r2SCAN+rVV10 predicts that NiSr2Zn (R3m) has a single-layer strain on separation from the parent crystal of 0.8 %, an interlayer distance in the bulk crystal of 7.90 Å and a d_min (interlayer, atom to atom) of 4.54 Å.
r2SCAN+rVV10 gives Bi (I4/mmm) a single-layer strain on separation from the parent crystal of 1.0 %, an interlayer distance in the bulk crystal of 6.34 Å and a d_min (interlayer, atom to atom) of 4.02 Å.